Q: What does SevenNet-0 (machine-learned potential) give for orthorhombic Cs$_2$PdTe$_2$ (No. 71)?
A: The volume of the unit cell (Z = 2) is 407.0 Å³ and the volume per atom is 40.70 Å³.

Task: estimate the r2SCAN+D3(BJ) result for CsKF2 (P4/mmm).
Answer: cell volume V 93.40 Å³ and number of formula units Z 1

Task: estimate the HSE03 result for RbCrF6 (R-3) (remark: doubtful).
Answer: volume of the conventional unit cell (hexagonal axes, 24 atoms) 394.6 Å³ and volume per atom 16.44 Å³

Q: What does r2SCAN+SOC give for Y2CuAgSn (Amm2)?
A: The unit cell volume (10 atoms) is 224.9 Å³.

Q: What does CHGNet 0.3.0 (machine-learned potential) give for monoclinic Ge$_6$S$_5$Se (No. 12)?
A: The unit cell volume (Z = 2) is 501.5 Å³ and the volume per atom is 20.90 Å³.

Task: estimate the optB88-vdW result for GeSb2Te4 (I-4m2).
Answer: unit cell volume (Z = 2) 467.6 Å³

Q: What does r2SCAN give for orthorhombic Sc$_2$FeAlSi (No. 44)?
A: The volume of the conventional unit cell is 174.2 Å³ and the number of atoms in the cell is 10.

Q: What does PBEsol give for hexagonal CuCo$_5$Ge$_3$ (No. 193)?
A: The conventional cell volume is 204.7 Å³ and the number of formula units Z is 2.

Q: What does r2SCAN give for trigonal Ca$_2$CdP$_2$ (No. 156)?
A: The unit-cell volume is 121.8 Å³ and the number of atoms in the cell is 5.

Task: estimate the r2SCAN result for hexagonal CsCuTe (No. 187).
Answer: cell volume (Z = 1) 101.0 Å³

Q: What does rVV10 give for monoclinic C$_6$H$_{14}$N$_2$ (No. 14)?
A: The unit cell volume is 329.7 Å³ and the number of atoms in the cell is 44.

Task: estimate the PET-OMAD-S (machine-learned potential) result for HfMoO5 (Pmn21).
Answer: unit-cell volume (Z = 2) 197.2 Å³

Q: What does r2SCANh give for orthorhombic SrCa$_3$O$_4$ (No. 65)?
A: The unit cell volume (16 atoms) is 233.1 Å³.

Task: estimate the PET-OMat-S (machine-learned potential) result for hexagonal ZrCuGe (No. 194).
Answer: volume of the unit cell (Z = 2) 100.1 Å³

Q: What does r2SCAN give for hexagonal GdPdIn (No. 189)?
A: The cell volume V is 199.8 Å³, the number of formula units Z is 3 and the volume per atom is 22.20 Å³.

Task: estimate the PET-OMAD-S (machine-learned potential) result for kesterite Cu2ZnSnSe4 (I-4).
Answer: volume of the conventional unit cell (Z = 2) 362.1 Å³

Task: estimate the vdW-DF-cx result for trigonal CuCrTe$_2$ (No. 164).
Answer: unit cell volume 83.21 Å³ and number of atoms in the cell 4

Q: What does PBEsol give for cubic CdSc$_2$S$_4$ (No. 227)?
A: The unit-cell volume (Z = 8) is 1218 Å³.

Q: What does optB88-vdW give for orthorhombic Ba$_6$Au$_3$Sb$_2$As (No. 71)?
A: The cell volume is 837.8 Å³ and the number of formula units Z is 2.

Q: What does HSE06 give for Cd2SeS (I-42d)?
A: The volume of the unit cell is 434.1 Å³ and the number of atoms in the cell is 16.

Q: What does r2SCAN give for orthorhombic Pd$_3$Bi$_2$ (No. 72)?
A: The conventional cell volume (20 atoms) is 412.8 Å³.

Q: What does r2SCAN give for trigonal BaOsGeO$_6$ (No. 149)?
A: The conventional cell volume (9 atoms) is 130.4 Å³.

Task: estimate the optB88-vdW result for Hg3As2BrCl (P1).
Answer: unit cell volume (Z = 1) 211.0 Å³ and volume per atom 30.14 Å³

Q: What does MS1 give for rhombohedral IrPt$_2$AgO$_6$ (No. 146)?
A: The unit cell volume (hexagonal axes, 30 atoms) is 356.8 Å³.